Formula & Space group & System & Functional & Vacuum work function [eV] \\
\hline
V3Se4 & P63/m & (0001) surface, 5.0 Å film & DFT-r2SCAN & 4.80 \\
B11 TiCu & - & (101) slab, terminated by half a plane of Ti over Ti & DFT-r2SCAN & 3.53 \\